DFT results

- ordered Si0.5Sn0.5 (F-43m): PBE cell volume (8 atoms) 224.9 Å³, volume per atom 28.11 Å³
- NbV2Sb (Cmcm): PET-MAD-S 1.6 (machine-learned potential) cell volume (16 atoms) 275.7 Å³, volume per atom 17.23 Å³
- Mg3In (P63/mmc): r2SCAN cell volume (Z = 2) 176.4 Å³
- MoMnRh2 (P4/mmm): r2SCAN cell volume (4 atoms) 56.92 Å³
- KIr2O6 (P-31m): r2SCAN cell volume (Z = 1) 138.2 Å³, volume per atom 15.35 Å³
- ZnGa2Te2S2 (C2): r²SCAN+rVV10 cell volume 356.0 Å³, number of atoms in the cell 14
- monoclinic zirconium dioxide (P21/c): LDA cell volume (Z = 4) 136.7 Å³
- NiPd7Al8 (Cm): PET-OMat-S (machine-learned potential) cell volume 489.7 Å³, number of atoms in the cell 32
- TiWCu2 (Pmm2): RPBE cell volume (Z = 1) 58.94 Å³
- SrMg3SiN4 (I41/a): r2SCAN cell volume 1797 Å³, number of formula units Z 16
- VO2(IO3) (P2): r²SCAN+D4 cell volume 191.2 Å³, number of formula units Z 2
- Li3PuO4 (I4/mmm): r2SCAN cell volume (16 atoms) 164.6 Å³, volume per atom 10.29 Å³
- SrLa2S2H4 (I4/mmm): SevenNet-0 (machine-learned potential) cell volume 316.3 Å³, number of formula units Z 2
- wurtzite InP (P63mc): GFN1-xTB (tight binding) cell volume 106.8 Å³, number of atoms in the cell 4, volume per atom 26.71 Å³
- ordered Hf0.25Zr0.5Ti0.25N (Pmm2): r2SCAN cell volume 90.66 Å³, number of atoms in the cell 8, volume per atom 11.33 Å³
- MoRhPt (I4mm): OFR2 cell volume (Z = 2) 87.53 Å³